First-principles data

PtV (space group P21/m)
functional: r2SCAN meta-GGA
frequency of the lowest Γ-point optical mode (negative values denote imaginary frequencies): 77.86 cm⁻¹

IrNaK2F6 (space group Fm-3m)
functional: HSE06 hybrid DFT
calculated VBM–CBM gap: 4.64 eV

C7H9N2NaO6 (space group P-1)
functional: r2SCAN+rVV10
ratio of bulk to shear moduli (K/G): 2.28
longitudinal elastic wave velocity (vl): 4.68 km/s
shear-wave speed cs: 2.46 km/s
vm: 2.75 km/s
Debye temperature: 392 K
minimum lattice contribution to the thermal conductivity: 1.2 W m⁻¹ K⁻¹

HgBeS2 (space group I-42d)
functional: PET-MAD-S 1.6+D3(BJ) (machine-learned potential)
frequency of the lowest Γ-point optical mode (negative values denote imaginary frequencies): 43.78 cm⁻¹

AlAuS2 (space group R-3m), -1% biaxial strain in the (0001) plane
functional: DFT (PBEsol)
energy difference ΔE with respect to the unstrained lattice: 1.669 meV per atom
average in-plane normal stress (+ tensile, − compressive): -1.411 GPa

Rh3CaB2 (space group P6/mmm), neutral Ca vacancy defect, Ca-rich
functional: r2SCAN meta-GGA
defect formation energy without geometry optimisation: 2.75 eV
net magnetic moment change Δμ: 0.0 μ_B

C18H15ClO4 (space group P21)
functional: r2SCAN+rVV10
E above hull: 229 meV per atom
cohesion energy: 5.11 eV per atom
mass density: 1.42 g cm⁻³

Al2IrBa (space group R-3m)
functional: r2SCAN meta-GGA
E_f: -0.65 eV per atom

TiFrCl3 (space group C2/m)
functional: r2SCAN+U+rVV10
elastic stiffness constant C46: 0.0 GPa

ZnGaPS (space group R3m)
functional: r2SCAN meta-GGA
zinc 3d occupation number per atom: 10
centre of gravity of the occupied Zn 3d states with respect to the top of the valence band: -6.71 eV
gallium 4s occupation number per atom: 1.0
centre of gravity of the occupied Ga 4s states with respect to the top of the valence band: -7.23 eV
gallium 4p occupation number per atom: 1.8
phosphorus 3p occupation number per atom: 4.0

Rb3CrBr6 (space group R-3c)
functional: r2SCAN+U+rVV10
ratio of bulk to shear moduli (K/G): 1.83
longitudinal elastic wave velocity (vl): 2.40 km/s
shear-wave speed cs: 1.35 km/s
vm: 1.50 km/s
Debye temperature: 137 K
minimum lattice contribution to the thermal conductivity: 0.27 W m⁻¹ K⁻¹

InPd2Ca (space group Fm-3m)
functional: r2SCAN meta-GGA
elastic shear modulus: 24.7 GPa
elastic modulus: 68.1 GPa
Poisson's ratio (μ): 0.38
mass density: 8.03 g cm⁻³
bulk modulus: 92.3 GPa
universal anisotropy index A^U: 0.71